Compound; Symmetry; Theory; DOS(EF) [per eV per atom]
Au5 Ga1 Pd4; C2/m; DFT-r2SCAN; 0.28
As1 Nb12 Sn3; Pmmm; DFT-r2SCAN; 1.20
Cs3Au2I7; I4/mmm; r2SCAN+rVV10; 0.14
Mo1 Ru1 Y1; Imma; DFT-r2SCAN; 0.87
MgRuSi4; I4/mcm; DFT-r2SCAN; 0.13
Au9 Ba1 Sb2; R-3m; DFT-r2SCAN; 0.35
Ge4 Ni3 Pt1 Y2; P-4m2; DFT-r2SCAN; 0.42
LaMg3Zn2; C2/m; DFT-r2SCAN; 0.62